Calculated properties

We ran DFT-PBEsol on rubidium osmium fluoride (RbOsF6) (space group R-3m, #166) (remark: without LO-TO splitting) and found that its highest Γ-point phonon frequency is 666 cm^-1.
We ran DFT-PBEsol on PbSe2Te3Zn4 (space group R3m, #160) (remark: without LO-TO splitting) and found that its highest Γ-point phonon frequency is 217 cm^-1.
When COZr2 (space group R-3m, #166) is calculated with DFT-PBEsol (remark: without LO-TO splitting), the highest Γ-point phonon frequency is 641 cm^-1.
When As2Cs2Ga2O (space group C2/m, #12) is calculated with SevenNet-l3i5 (machine-learned potential) (remark: without LO-TO splitting), the highest Γ-point phonon frequency is 443 cm^-1.